{"formula": "α-CsReO4", "xc": "DFT (PBEsol)", "unit cell volume (Z = 4) [Å³]": 507.8, "volume per atom [Å³]": 21.16}